DFT results

[r2SCAN+rVV10] amorphous Zn0.65W0.2Ga0.15O1.475 (remark: a learned potential made the glass): ⟨Z*⟩ of Ga = 2.94 e, ⟨Z*⟩ of O = -1.94 e, ⟨Z*⟩ of W = 4.96 e, ⟨Z*⟩ of Zn = 2.20 e
[r2SCAN+rVV10] P63/mmc La(0001) on P63/mmc MoS2(0001): minimum atom–atom distance between film and substrate = 2.90 angstrom, interface dipole barrier = -1.40 eV
[PBEsol] CaReF6 (calcium rhenium fluoride) (space group R-3m, No. 166): enthalpy of formation = -2.64 eV/atom
[r2SCAN + spin-orbit coupling] Ca2Bi2O2S3 (space group C2/m), electrons: Seebeck coefficient at 300 K and a carrier concentration of 1e+18 cm⁻³ = -621 uV/K, Seebeck coefficient at 300 K and a carrier concentration of 1e+19 cm⁻³ = -423 uV/K, Seebeck coefficient at 300 K and a carrier concentration of 1e+20 cm⁻³ = -225 uV/K, Seebeck coefficient at 300 K and a carrier concentration of 1e+21 cm⁻³ = -41 uV/K
[r2SCAN+rVV10] YMnInTe3 (space group P21/m): E above hull = 33 meV atom⁻¹, cohesive energy per atom = 3.93 eV/atom, mass per unit volume = 5.39 g cm⁻³, formation energy with SOC = -0.921 eV/atom
[r2SCAN] Am3CmV4O16 (space group C222, No. 21): minimum vanadium–oxygen bond distance d_min = 1.71 angstrom, minimum americium–oxygen bond distance d_min = 2.39 angstrom, minimum Cm–O interatomic distance = 2.39 angstrom
[MACE-MPA-0 (machine-learned potential)] USi3 (uranium silicide) (space group Pm-3m, No. 221): polycrystalline longitudinal elastic wave velocity v_l = 5.654 km s⁻¹, isotropic aggregate V_S = 3.398 km s⁻¹, elastic-constant Debye temperature T_D = 441.1 K
[r2SCAN] BaYCuS3 (barium yttrium copper sulfide) (space group P2_1/m, No. 11): energy separation between the two highest valence bands = 0.11 eV
[r2SCAN+U] CuYb2Ge4O12 (space group P-1, No. 2): E above hull = 41 meV atom⁻¹, mass per unit volume = 6.01 g cm⁻³, formation energy with SOC = -2.265 eV/atom
[r2SCAN with HSE06's shift] amorphous As35S20Se45 (remark: a learned potential made the glass): RI at 1550 nm = 2.698
[r2SCAN] Sr2AuZn (space group P21/m): avg. Bader charge (Sr) = 1.28 e, avg. Bader charge (Au) = -1.71 e, avg. Bader charge (Zn) = -0.85 e
[r2SCAN] CaYO4 (space group Cm, No. 8): mean Ca Bader volume = 12.1 Å³, mean Y Bader volume = 13.1 Å³, mean O Bader volume = 14.6 Å³
[r2SCAN+rVV10] Ti2N(110) [P4_2/mnm]/PbZrO3(011) [Pbam] stack (remark: this method failed a lab check: work of separation): ideal work of separation (W_sep) = 3.28 J/m²
[RPBE] Y5BiSb4 (yttrium bismuth antimonide) (space group I4/m, No. 87), slab: large: E_ad of H using RPBE = 0.86 eV, E_ads of CO (RPBE) = -0.46 eV, E_ads(H) − E_ads(CO) (RPBE) = 1.32 eV
[r2SCAN+SOC] MgCdHg3S5 (space group R3m), -1.5% biaxial strain in the (10-10) plane: theoretical VBM–CBM gap = 0.48 eV
[r2SCAN + spin-orbit coupling] La2MgSnO6 (lanthanum magnesium tin oxide) (space group R-3, No. 148), p-type carriers: Seebeck coefficient at 600 K and a carrier concentration of 1e+18 cm⁻³ = 822 uV/K, Seebeck coefficient at 600 K and a carrier concentration of 1e+19 cm⁻³ = 624 uV/K, Seebeck coefficient at 600 K and a carrier concentration of 1e+20 cm⁻³ = 425 uV/K, Seebeck coefficient at 600 K and a carrier concentration of 1e+21 cm⁻³ = 227 uV/K